DFT results

orthorhombic La3 Ni1 [No. 62] was studied in DFT-r2SCAN, where its calculated density equals 6.47 g cm⁻³, its decomposition energy ΔE_d (compound minus competing phases) equals 0 meV/atom, its energy of cohesion equals 4.28 eV atom⁻¹ and its D(E_F) equals 1.09 per eV per atom.
Within DFT-r2SCAN, cubic Lu1 Rh3 [No. 221] is found to have a calculated density of 12.81 g cm⁻³, an energy of cohesion of 5.74 eV atom⁻¹ and a D(E_F) of 0.906 per eV per atom.
cubic Br3 Cs4 I1 [No. 229] was studied in DFT-PBEsol, where its calculated density equals 4.606 g cm⁻³, its average nearest-neighbour interatomic distance equals 3.746 angstrom, its unit-cell parameter a equals 8.652 angstrom, its Br–neighbour distance averaged over the 8 closest atoms equals 3.746 angstrom and its I–neighbour distance averaged over the 8 closest atoms equals 3.746 angstrom.
Within r²SCAN+rVV10, monoclinic Ag1 Cl6 Cs1 Si1 [No. 4] is found to have a calculated density of 3.18 g cm⁻³, a decomposition energy ΔE_d (compound minus competing phases) of 19 meV/atom and an energy of cohesion of 3.34 eV atom⁻¹.
Experimentally, As1 Na1 S2 (monoclinic, P21/c) has a density of 2.86 g/cm³ (directly measured density). Within DFT-PBE, monoclinic As1 Na1 S2 [No. 15] is found to have a calculated density of 2.87 g cm⁻³ and an energy of cohesion of 3.15 eV atom⁻¹.
In the lab, Ca2 H6 Ru1 (Fm-3m) shows a density of 3.32 g/cm³ (fluorite-type metal lattice). Within DFT-PBE, cubic Ca2 H6 Ru1 [No. 225] is found to have a calculated density of 3.31 g cm⁻³, a decomposition energy ΔE_d (compound minus competing phases) of -230 meV/atom and an energy of cohesion of 3.29 eV atom⁻¹.
rhombohedral Cl6 Li1 Mg1 Rh1 [No. 146] was studied in DFT-r2SCAN, where its calculated density equals 2.89 g cm⁻³, its decomposition energy ΔE_d (compound minus competing phases) equals -7 meV/atom and its energy of cohesion equals 3.42 eV atom⁻¹.
tetragonal Ir1 Si3 U1 [No. 107] was studied in DFT-PBE, where its calculated density equals 10.06 g cm⁻³, its decomposition energy ΔE_d (compound minus competing phases) equals 28 meV/atom, its energy of cohesion equals 6.01 eV atom⁻¹ and its D(E_F) equals 0.84 per eV per atom.
tetragonal Ca1 Si2 Zn2 [No. 139] was studied in DFT-r2SCAN, where its calculated density equals 4.22 g cm⁻³, its decomposition energy ΔE_d (compound minus competing phases) equals 9 meV/atom, its energy of cohesion equals 3.21 eV atom⁻¹ and its D(E_F) equals 0.15 per eV per atom.
hexagonal B1 Nb1 Os1 [No. 189] was studied in DFT-r2SCAN, where its calculated density equals 13.24 g cm⁻³, its decomposition energy ΔE_d (compound minus competing phases) equals 7 meV/atom, its energy of cohesion equals 7.50 eV atom⁻¹ and its D(E_F) equals 0.29 per eV per atom.
Within r²SCAN+U, tetragonal Ca1 Na2 O6 V2 [No. 139] is found to have a calculated density of 3.53 g cm⁻³ and a decomposition energy ΔE_d (compound minus competing phases) of 83 meV/atom.
Within r²SCAN+D4, triclinic Cl8 O1 Sb2 [No. 2] is found to have a calculated density of 2.96 g cm⁻³ and a decomposition energy ΔE_d (compound minus competing phases) of 113 meV/atom.
Within DFT-r2SCAN, tetragonal Cu1 Li2 S4 Ta1 [No. 111] is found to have a calculated density of 3.18 g cm⁻³, a decomposition energy ΔE_d (compound minus competing phases) of 34 meV/atom and an energy of cohesion of 4.48 eV atom⁻¹.
Within r²SCAN+rVV10, orthorhombic Ag1 Na1 Te1 [No. 62] is found to have a calculated density of 5.80 g cm⁻³ and an energy of cohesion of 2.90 eV atom⁻¹.
Within r²SCAN+rVV10, rhombohedral Lu1 O3 Sb1 [No. 148] is found to have a calculated density of 6.64 g cm⁻³, a decomposition energy ΔE_d (compound minus competing phases) of 130 meV/atom and an energy of cohesion of 5.80 eV atom⁻¹.
Within DFT-PBE, YRu2B2 [Fddd] is found to have a calculated density of 7.21 g cm⁻³, an energy of cohesion of 6.58 eV atom⁻¹ and a D(E_F) of 0.30 per eV per atom.
orthorhombic As2 Co1 Mn2 [No. 72] was studied in DFT-r2SCAN, where its calculated density equals 6.55 g cm⁻³, its decomposition energy ΔE_d (compound minus competing phases) equals 44 meV/atom, its energy of cohesion equals 3.72 eV atom⁻¹ and its D(E_F) equals 0.31 per eV per atom.
CdUO4 [R-3m] was studied in r²SCAN+U, where its calculated density equals 9.10 g cm⁻³ and its decomposition energy ΔE_d (compound minus competing phases) equals 20 meV/atom.
MgB2O4 [C2221] was studied in DFT-r2SCAN, where its calculated density equals 3.14 g cm⁻³ and its energy of cohesion equals 6.32 eV atom⁻¹.
rhombohedral Br6 Mg2 Zr1 [No. 160] was studied in r²SCAN+rVV10, where its calculated density equals 4.44 g cm⁻³, its decomposition energy ΔE_d (compound minus competing phases) equals 24 meV/atom and its energy of cohesion equals 3.66 eV atom⁻¹.
Within r²SCAN+U+rVV10, triclinic F8 Mn1 Sb1 [No. 2] is found to have a calculated density of 3.87 g cm⁻³ and a decomposition energy ΔE_d (compound minus competing phases) of 25 meV/atom.
tetragonal P3 Pd4 Y2 [No. 119] was studied in DFT-r2SCAN, where its calculated density equals 7.30 g cm⁻³, its energy of cohesion equals 4.98 eV atom⁻¹ and its D(E_F) equals 0.20 per eV per atom.
triclinic Cl6 Hf1 Hg3 [No. 2] was studied in rev-vdW-DF2, where its calculated density equals 6.14 g cm⁻³.
Within r²SCAN+D4, monoclinic VO(PO₄)·H₂O [No. 4] is found to have a calculated density of 2.65 g cm⁻³ and a decomposition energy ΔE_d (compound minus competing phases) of 26 meV/atom.
In the lab, NaAl(PO4)F (C2/c) shows a density of 3.29 g/cm³ (lacroixite, monoclinic). Within DFT-r2SCAN, NaAl(PO4)F [C2/c] is found to have a calculated density of 3.32 g cm⁻³, a decomposition energy ΔE_d (compound minus competing phases) of -22 meV/atom and an energy of cohesion of 5.48 eV atom⁻¹.
monoclinic Ba2 Fe1 O4 [No. 12] was studied in DFT-r2SCAN, where its calculated density equals 5.45 g cm⁻³ and its energy of cohesion equals 5.28 eV atom⁻¹.
Within DFT-r2SCAN, Na2Cu2TeO6 [C2/m] is found to have a calculated density of 4.88 g cm⁻³, a decomposition energy ΔE_d (compound minus competing phases) of -14 meV/atom and an energy of cohesion of 3.94 eV atom⁻¹.
Within r²SCAN+U, monoclinic Li2 Mn3 O7 [No. 12] is found to have a calculated density of 4.13 g cm⁻³.
Within DFT-PBE, tetragonal Lu1 Si1 Ti1 [No. 129] is found to have a calculated density of 7.11 g cm⁻³, a decomposition energy ΔE_d (compound minus competing phases) of -8 meV/atom, an energy of cohesion of 5.34 eV atom⁻¹ and a D(E_F) of 0.82 per eV per atom.
Within r²SCAN+rVV10, KOH·2H2O [Amm2] is found to have a calculated density of 1.58 g cm⁻³, a decomposition energy ΔE_d (compound minus competing phases) of 33 meV/atom and an energy of cohesion of 3.57 eV atom⁻¹.
TlLu2SCl5 [P-1] was studied in DFT-PBE, where its calculated density equals 4.72 g cm⁻³, its decomposition energy ΔE_d (compound minus competing phases) equals 9 meV/atom and its energy of cohesion equals 4.25 eV atom⁻¹.
trigonal Ag1 Bi2 Li1 Rh2 [No. 164] was studied in DFT-PBE, where its calculated density equals 10.83 g cm⁻³, its decomposition energy ΔE_d (compound minus competing phases) equals 77 meV/atom, its energy of cohesion equals 3.58 eV atom⁻¹ and its D(E_F) equals 0.52 per eV per atom.